When Al5N6Sc [#157] is calculated with PBEsol, the electron band mass is 0.98 mₑ.